hexagonal AlZnNi$_{3}$Ca (space group No. 189) (temperature: 800) was studied in PET-MAD, where its max(α$_{a}$, α$_{b}$, α$_{c}$) − min(α$_{a}$, α$_{b}$, α$_{c}$) for 300–800 K (MD, universal ML potential) equals 9.1 ppm/K.